Simulation summary

Task: estimate the OFR2 result for Si2N2O (Cmc21).
Answer: cell volume (Z = 4) 238.7 Å³

Q: What does SevenNet-l3i5 (machine-learned potential) give for D019 Ti3Ga (P63/mmc)?
A: The cell volume (Z = 2) is 130.6 Å³.